Task: estimate the PBE result for ordered LiTa0.5Nb0.5O3 in P4/m.
Answer: unit cell volume (10 atoms) 115.7 Å³

Task: estimate the r2SCAN result for IrB in P-6m2.
Answer: unit cell volume 21.52 Å³ and number of atoms in the cell 2

Q: What does GFN1-xTB (tight binding) give for ordered GaP0.75As0.25 in R3m?
A: The unit cell volume (hexagonal axes) is 548.0 Å³ and the number of atoms in the cell is 24.

Task: estimate the PBEsol result for Ta2W3N5 in Amm2.
Answer: unit cell volume (Z = 2) 206.3 Å³ and volume per atom 10.31 Å³

Task: estimate the PBE result for ordered Zr0.25Ti0.75O2 in P1 (remark: doubtful: the cells may differ in a second way, such as a distortion that only some of them made, so their differences needn't come from the stated change).
Answer: unit cell volume (12 atoms) 149.2 Å³

Q: What does PBE0 give for CsTl2InF6 in R3?
A: The unit cell volume (hexagonal axes) is 636.3 Å³, the number of atoms in the cell is 30 and the volume per atom is 21.21 Å³.

Q: What does r²SCAN+rVV10 give for CdBeTe2 in P-42c?
A: The unit cell volume (16 atoms) is 446.9 Å³.

Task: estimate the PET-OMat-S (machine-learned potential) result for BaCaSb in P4/nmm.
Answer: unit cell volume (Z = 2) 227.9 Å³

Task: estimate the MS2 result for rock-salt GaN in Fm-3m.
Answer: unit cell volume 74.45 Å³, number of formula units Z 4 and volume per atom 9.306 Å³

Q: What does SevenNet-0 (machine-learned potential) give for HfTiSe4 in Pc?
A: The unit cell volume is 277.9 Å³ and the number of formula units Z is 2.

Task: estimate the PBEsol result for WPd72Si23 in P1.
Answer: unit cell volume 1368 Å³ and number of atoms in the cell 96

Task: estimate the LDA result for TiTaNbAl in F-43m.
Answer: unit cell volume (16 atoms) 260.5 Å³